First-principles data

rhenium ditelluride (ReTe<sub>2</sub>), nanosheet | r2SCAN | mean density of states in a window of roughly ±0.2 eV centred on E<sub>F</sub> 0.581 states/eV per atom
ZrOs (space group Pm-3m) | PBE | mean density of states in a window of roughly ±0.2 eV centred on E<sub>F</sub> 0.203 states/eV per atom | average band velocity magnitude at E<sub>F</sub> 9.441 10⁵ m/s | orientationally averaged unscreened plasma frequency 5.200 eV | ⟨ρλ⟩ (orientational average) 16.74 10⁻¹⁶ Ω m²
B2 cobalt aluminide (space group Pm-3m), uniaxial strain ∥ [001]: +1% | optB88-vdW | mean density of states in a window of roughly ±0.2 eV centred on E<sub>F</sub> 0.418 states/eV per atom | ΔE vs. the undeformed cell 0.855 meV/atom | uniaxial normal stress (compression negative) 2.114 GPa
fcc tin, (111) facet, d<sub>slab</sub> = 16.4 Å | LDA | mean density of states in a window of roughly ±0.2 eV centred on E<sub>F</sub> 0.550 states/eV per atom
TiP-type zirconium monoarsenide (space group P6<sub>3</sub>/mmc), under an applied pressure of 8 GPa | PBEsol | mean density of states in a window of roughly ±0.2 eV centred on E<sub>F</sub> 0.273 states/eV per atom
hexagonal AgInSn<sub>2</sub> (space group P-6m2), uniaxial strain ∥ [11-20]: -2% | LDA (remark: doubtful) | mean density of states in a window of roughly ±0.2 eV centred on E<sub>F</sub> 0.423 states/eV per atom | ΔE vs. the undeformed cell 0.639 meV/atom
Mg3Ir (space group P63/mmc) | PBE | mean density of states in a window of roughly ±0.2 eV centred on E<sub>F</sub> 0.314 states/eV per atom
rock-salt TaC (space group Fm-3m) | PBE | mean density of states in a window of roughly ±0.2 eV centred on E<sub>F</sub> 0.315 states/eV per atom | average band velocity magnitude at E<sub>F</sub> 9.647 10⁵ m/s
cubic europium sulfide (EuS) (space group Fm-3m) | LDA (remark: doubtful) | mean density of states in a window of roughly ±0.2 eV centred on E<sub>F</sub> 0.836 states/eV per atom | spin polarisation in the vicinity of the Fermi level 80.94 %
B2 RuHf | LDA | mean density of states in a window of roughly ±0.2 eV centred on E<sub>F</sub> 0.254 states/eV per atom | average band velocity magnitude at E<sub>F</sub> 7.115 10⁵ m/s
In (space group I4/mmm), at 4 GPa | PBEsol | mean density of states in a window of roughly ±0.2 eV centred on E<sub>F</sub> 0.431 states/eV per atom | average band velocity magnitude at E<sub>F</sub> 16.10 10⁵ m/s | arithmetic mean of the Voigt and Reuss shear moduli 7.39 GPa | E<sub>Hill</sub> 21.36 GPa | elastic constant C<sub>11</sub> 72.45 GPa | elastic constant C<sub>12</sub> 57.44 GPa; vs observed: In (I4/mmm) at ambient pressure: C12 38.7 GPa (single crystal, extrapolated to 0 K, normal state); In (bct, I4/mmm) at ambient pressure: C11 45.35 GPa (single crystal, 300 K); In (face-centred tetragonal, I4/mmm) at ambient pressure: Young's modulus 10.8 GPa; In (tetragonal, I4/mmm) at ambient pressure: shear modulus 3.8 GPa
orthorhombic gallium (Ga) (space group Cmce) | optB88-vdW | mean density of states in a window of roughly ±0.2 eV centred on E<sub>F</sub> 0.227 states/eV per atom | average band velocity magnitude at E<sub>F</sub> 7.547 10⁵ m/s
fluorite-type PtSn<sub>2</sub>, uniaxial strain ∥ [111]: -1.5% | PBEsol | mean density of states in a window of roughly ±0.2 eV centred on E<sub>F</sub> 0.348 states/eV per atom | average band velocity magnitude at E<sub>F</sub> 8.670 10⁵ m/s | orientationally averaged unscreened plasma frequency 5.873 eV | basal-plane Drude plasma energy ħω_p 5.916 eV | intraband plasma frequency ω<sub>p</sub> (E ∥ c) 5.788 eV | ⟨ρλ⟩ (orientational average) 13.82 10⁻¹⁶ Ω m²
trigonal AgNi (space group P-3m1) | PBEsol | mean density of states in a window of roughly ±0.2 eV centred on E<sub>F</sub> 1.109 states/eV per atom | average band velocity magnitude at E<sub>F</sub> 2.597 10⁵ m/s | spin polarisation in the vicinity of the Fermi level -66.61 % | maximum spin magnetic moment on a single atom 0.573 Bohr magnetons
D022 tantalum trialuminide | PBE | mean density of states in a window of roughly ±0.2 eV centred on E<sub>F</sub> 0.155 states/eV per atom | average band velocity magnitude at E<sub>F</sub> 3.501 10⁵ m/s
rhombohedral Al<sub>3</sub>S<sub>2</sub> (space group R32) | PBE | mean density of states in a window of roughly ±0.2 eV centred on E<sub>F</sub> 0.371 states/eV per atom